Calculated properties

According to rSCAN, Sc1 Te1 [P-6m2, no. 187] has a cell volume V of 51.01 Å³ and a number of atoms in the cell of 2. At the r2SCAN level, Cs1 F4 K3 [Pm-3m, no. 221] shows a unit cell volume of 171.9 Å³ and a number of formula units Z of 1. According to PBEsol, ScZrZn2 [Fm-3m] has a cell volume of 285.8 Å³ and a number of atoms in the cell of 16. At the r2SCAN+U+rVV10 level, I6 Mn1 Ru1 [P312, no. 149] shows a unit-cell volume of 273.6 Å³ and a number of atoms in the cell of 8. According to r2SCAN+U, Mo3 Na2 Ni2 O12 [P-1, no. 2] has a cell volume (38 atoms) of 527.8 Å³ and a volume per atom of 13.89 Å³. At the r2SCAN+D3(BJ) level, Cs1 Rb3 Se2 [P-4m2, no. 115] shows a cell volume V of 264.9 Å³, a number of formula units Z of 1 and a volume per atom of 44.15 Å³. According to r2SCAN+rVV10, Ca1 O6 Sc2 Zr1 [R-3, no. 148] has a cell volume V (hexagonal axes) of 417.6 Å³ and a number of atoms in the cell of 30. According to r2SCAN-L, Ga3 In1 N1 Sb3 [P3m1, no. 156] has a unit-cell volume of 209.4 Å³ and a number of formula units Z of 1. At the r2SCAN+rVV10 level, Ac4AuS7 [C2/m] shows a unit cell volume of 649.7 Å³ and a number of formula units Z of 2. According to r2SCAN, CuAu-type NiPt has a volume of the unit cell (2 atoms) of 26.24 Å³ and a volume per atom of 13.12 Å³. At the r2SCAN level, Al4 As1 Ga1 P4 [Imm2, no. 44] shows a unit-cell volume of 418.9 Å³ and a number of atoms in the cell of 20. According to r2SCAN, CsNiO2 [Cmcm] has a unit cell volume of 338.2 Å³ and a number of formula units Z of 4.